Computed values

HSE06 run on Zr2PdAuCu2In2 (#115) finished: electronic density of states near the Fermi level (within about 0.2 eV) = 0.183 states/eV per atom